cubic elpasolite CrKRb2F6 / MACE-MPA-0 (machine-learned potential) / unit cell volume (Z = 4) 742.1 Å³
ZnGeN2 (P3m1) / DFT-PBEsol / unit cell volume (4 atoms) 46.08 Å³
Sn2GeSi5 (#8) / MACE-MPA-0 (machine-learned potential) / unit cell volume (16 atoms) 385.7 Å³
PtNi (#187) / PET-OMat-S (machine-learned potential) / unit cell volume (2 atoms) 27.06 Å³
NiRh2Pd2 (P-3m1) / DFT-r2SCAN / unit cell volume 69.40 Å³ / number of atoms in the cell 5 / volume per atom 13.88 Å³
AlRhRuTi (#216) / DFT-PBEsol / unit cell volume 218.3 Å³ / number of atoms in the cell 16 / volume per atom 13.65 Å³
SbB3O6 (C2) / DFT-PBEsol / unit cell volume 222.8 Å³ / number of formula units Z 2 / volume per atom 11.14 Å³
Ga2Al2Sb3P (#35) / optB88-vdW / unit cell volume 443.5 Å³ / number of atoms in the cell 16
Be5W2B4 (#69) / DFT-PBEsol / unit cell volume (Z = 4) 375.3 Å³
KCN5O2 (P21/c) / DFT-PBEsol / unit cell volume (Z = 4) 520.2 Å³
BaTe4O9 (#15) / DFT-HSE06 / unit cell volume (112 atoms) 1958 Å³
Cs2TeCl4I2 (#139) / DFT-PBEsol / unit cell volume (18 atoms) 644.3 Å³
Bi2ZrAc3Sb3 (#193) / r²SCAN+rVV10 / unit cell volume (18 atoms) 569.9 Å³
Te4O4Se3S (#8) / rev-vdW-DF2 (remark: doubtful: it relaxed to a cell whose proportions differ from the given one's by over 8%) / unit cell volume 469.9 Å³ / number of atoms in the cell 24
MoTi5N6 (#12) / DFT-r2SCAN / unit cell volume 229.4 Å³ / number of atoms in the cell 24
B3P2S (R-3m) / HSE06+D3 / unit cell volume (hexagonal axes, 36 atoms) 430.9 Å³ / volume per atom 11.97 Å³
CoF2 (P42/mnm) / DFT-PBEsol / unit cell volume 68.16 Å³ / number of formula units Z 2
BeCN2 (Pbcm) / DFT-r2SCAN / unit cell volume 148.6 Å³ / number of formula units Z 4 / volume per atom 9.290 Å³
Cu3AsSe3 (#148) / r²SCANh / unit cell volume (hexagonal axes, Z = 6) 856.4 Å³ / volume per atom 20.39 Å³
RbHgCrF6 (P312) / r²SCAN+U / unit cell volume 165.3 Å³ / number of formula units Z 1
2H delafossite copper(I) aluminate / DFT-PBE / unit cell volume (Z = 2) 82.07 Å³
Hf2GeSiO8 (#35) / DFT-PBE / unit cell volume 257.4 Å³ / number of formula units Z 2
InAgKCsCl6 (#216) / DFT (LDA) / unit cell volume (Z = 4) 1043 Å³
TiNiPt2Al2 (Amm2) / PET-OMat-S (machine-learned potential) / unit cell volume (12 atoms) 172.5 Å³